DFT results

WSi7C8 in Pm, B substituting for C (site 2 of 8), 1 in 16; DFT (PBEsol); electronic density of states near the Fermi level (within about 0.4 eV) 0.181 states/eV per atom
SrGaAs in P3m1; revTPSS; ΔHf -0.74 eV per atom